La$_5$Ru$_{19}$P$_{12}$ [P-62m] by r2SCAN meta-GGA => 3p-projected electron count per P site in the occupied bands 3.3, P 3p-band center vs. E$_F$ (occupied states) -4.88 eV
Li$_2$SrCaCl$_6$ [R3] by r2SCAN+rVV10 => 3p-projected electron count per Cl site in the occupied bands 5.8, chlorine 3p band centre (filled states only, valence band top at zero) -1.11 eV
ErMoO$_4$Cl [C2/m] by r2SCAN meta-GGA => 5d-projected electron count per Er site in the occupied bands 1.2, erbium 5d band centre (filled states only, valence band top at zero) -3.27 eV, 4d-projected electron count per Mo site in the occupied bands 3.4, molybdenum 4d band centre (filled states only, valence band top at zero) -4.69 eV, 2p-projected electron count per O site in the occupied bands 4.7, oxygen 2p band centre (filled states only, valence band top at zero) -3.00 eV
Y7Co4InGe12 [P4/m] by r2SCAN meta-GGA => 5p-projected electron count per In site in the occupied bands 2.1, In 5p-band center vs. E$_F$ (occupied states) -2.95 eV, 4s-projected electron count per Ge site in the occupied bands 1.4, Ge 4s-band center vs. E$_F$ (occupied states) -8.82 eV, 4p-projected electron count per Ge site in the occupied bands 2.8, Ge 4p-band center vs. E$_F$ (occupied states) -3.16 eV